{"compound": "ordered Hf₀.₅Zr₀.₅O₂", "space_group": "#4", "system": "O interstitial, in the growth environment that most promotes this defect", "method": "r2SCAN with HSE06 band edges", "formation energy (EF = Eg/2) [eV]": 1.36}
{"compound": "ScAg₃Hg₂", "space_group": "#189", "method": "DFT (r2SCAN)", "volume per atom [Å³ per atom]": 19.1}
{"compound": "Ba₂YTe₃", "space_group": "#12", "method": "r2SCAN+rVV10", "calculated bandgap energy [eV]": 0.00}
{"compound": "Cd4S3Te", "space_group": "Cm", "method": "DFT-LDA", "Voigt–Reuss–Hill shear modulus [GPa]": 16.48, "Young's modulus E in the Hill approximation [GPa]": 45.10, "VRH Poisson's ratio": 0.368, "vL (polycrystal) [km/s]": 3.871, "speed of sound (shear waves, polycrystal) [km/s]": 1.767}
{"compound": "CuNi₂Fe₃(PO₄)₆", "space_group": "#146", "method": "r2SCAN+U", "Cu 3d partial density of states at the Fermi level per eV per Cu atom": 0.12, "Ni 3d partial density of states at the Fermi level per eV per Ni atom": 0.10, "Fe 3d partial density of states at the Fermi level per eV per Fe atom": 0.27, "P 3p partial density of states at the Fermi level per eV per P atom": 0.007, "O 2p partial density of states at the Fermi level per eV per O atom": 0.50}
{"compound": "LaSc2P3", "space_group": "P-3m1", "method": "DFT (r2SCAN)", "La 5d partial density of states at the Fermi level per eV per La atom": 0.12, "La 4f partial density of states at the Fermi level per eV per La atom": 0.027, "Sc 3d partial density of states at the Fermi level per eV per Sc atom": 0.087, "P 3p partial density of states at the Fermi level per eV per P atom": 0.085}
{"compound": "CaSn₂S₃", "space_group": "#164", "method": "DFT (PBEsol)", "θD^el [K]": 320.2}
{"compound": "ScAgSi₂", "space_group": "#129", "method": "DFT-LDA", "remark": "doubtful: it includes the strain energy of another functional's geometry", "heat of formation [eV/atom]": -0.35}
{"compound": "Ru₂ZnAl₃", "space_group": "#123", "method": "DFT (r2SCAN)", "second-order elastic constant C11 [GPa]": 289, "second-order elastic constant C12 [GPa]": 117, "second-order elastic constant C13 [GPa]": 114, "second-order elastic constant C33 [GPa]": 279, "second-order elastic constant C44 [GPa]": 112, "second-order elastic constant C66 [GPa]": 112}
{"compound": "ZrIrCo₄", "space_group": "#216", "system": "uniaxial [001] strain of +1.5%, laterally clamped", "method": "HISS", "density of states within about 0.2 eV of the Fermi energy [states/eV per atom]": 0.227, "spin polarisation of the electronic states near the Fermi level [%]": -66.85, "largest single-site spin moment (m_max) [μ_B]": 2.254}
{"compound": "ordered Sc₀.₅Ga₀.₂₅Al₀.₂₅N", "space_group": "#123", "method": "DFT (r2SCAN)", "lowest ω_opt(Γ) (< 0 if imaginary) [cm⁻¹]": 107.3}
{"compound": "TiMoCu", "space_group": "#129", "system": "biaxially strained by +0.75% in the (100) plane", "method": "DFT (r2SCAN)", "density of states within about 0.2 eV of the Fermi energy [states/eV per atom]": 0.493, "unscreened plasma energy averaged over polarisation directions [eV]": 4.535, "(ρλ)_avg over directions [10⁻¹⁶ Ω m²]": 11.86, "strain energy Es [meV/atom]": 1.719, "average of the two in-plane principal stresses (tension taken as positive) [GPa]": 2.404}